Simulation summary

At the r2SCAN level, Mn5Ge2 (#72) shows an energy above hull of 0.0 meV/atom, a cohesive energy of 3.58 eV/atom, a states at Fermi level of 0.62 per eV per atom, an unenhanced Sommerfeld coefficient of 10.29 mJ/(mol K²) and a density of 6.84 g/cm³.

According to r2SCAN, HfMnSi (P4/nmm) has an energy above hull of 40 meV/atom, a cohesive energy of 5.44 eV/atom, a states at Fermi level of 0.52 per eV per atom, an unenhanced Sommerfeld coefficient of 3.69 mJ/(mol K²), a density of 9.37 g/cm³ and a formation energy with spin-orbit coupling of -0.686 eV/atom.

According to r2SCAN, IrCo7MnZr3 (#160) has an energy above hull of 52 meV/atom, a cohesive energy of 5.35 eV/atom, a states at Fermi level of 0.81 per eV per atom, an unenhanced Sommerfeld coefficient of 22.9 mJ/(mol K²), a density of 9.28 g/cm³ and a formation energy with spin-orbit coupling of -0.305 eV/atom.

According to r2SCAN, Zr2HfC3 (#164) has an energy above hull of 3 meV/atom, a cohesive energy of 7.79 eV/atom, a states at Fermi level of 0.13 per eV per atom, an unenhanced Sommerfeld coefficient of 1.80 mJ/(mol K²), a density of 8.53 g/cm³ and a formation energy with spin-orbit coupling of -1.028 eV/atom.

At the r2SCAN level, Zn6RhLa2 (#164) shows an energy above hull of 98 meV/atom, a cohesive energy of 2.85 eV/atom, a states at Fermi level of 0.61 per eV per atom, an unenhanced Sommerfeld coefficient of 12.96 mJ/(mol K²) and a density of 7.44 g/cm³.

At the r2SCAN level, Cu4Sr2Ge3Sb (#115) shows an energy above hull of 91 meV/atom, a cohesive energy of 3.70 eV/atom, a states at Fermi level of 0.39 per eV per atom, an unenhanced Sommerfeld coefficient of 9.1 mJ/(mol K²), a density of 6.58 g/cm³ and a formation energy with spin-orbit coupling of -0.366 eV/atom.

According to r2SCAN, Mo3S4 (#2) has an energy above hull of 74 meV/atom, a cohesive energy of 4.86 eV/atom, a states at Fermi level of 0.27 per eV per atom, an unenhanced Sommerfeld coefficient of 4.41 mJ/(mol K²) and a density of 6.07 g/cm³. Measurements on Mo6S8 (Chevrel, R-3) find a Sommerfeld coefficient of 28 mJ/(mol K²) (heat capacity). Measurements on Mo6S8 (R-3) find a density of 5.2 g/cm³ (X-ray density from lattice parameters).

According to PBEsol+DMFT, Ni8As2P (C2/m) (-0.8% biaxial strain in the (001) plane) has an electronic heat capacity coefficient γ of 14.05 mJ/(mol K²).